SrMgIn in No. 12 by DFT-r2SCAN => EFG Vzz (Sr) 2.64 ×10²¹ V/m², asymmetry parameter η of the Sr EFG tensor 0.54, magnitude of the Sr quadrupole coupling constant 19.4 MHz, highest nuclear quadrupole resonance frequency of strontium 3.16 MHz, EFG Vzz (Mg) 0.60 ×10²¹ V/m², asymmetry parameter η of the Mg EFG tensor 0.19